Y4Zn3Al [Pmmm] | r²SCAN (remark: metallic, and in good metals electrons carry most of the heat) | bulk/shear modulus ratio 1.57 | longitudinal sound velocity 4.81 km s⁻¹ | S-wave velocity VS 2.82 km s⁻¹ | Debye velocity 3.13 km s⁻¹ | θD 328 K | amorphous limit of the lattice thermal conductivity 0.72 W/(m·K)
Rh3PdPt4 intermetallic [#139] | r²SCAN | 400–700 nm absorption cross section per volume of a sphere in water in the small-particle limit 9.2 μm²/μm³ | 700–1350 nm absorption cross section per volume of a sphere in water in the small-particle limit 1.9 μm²/μm³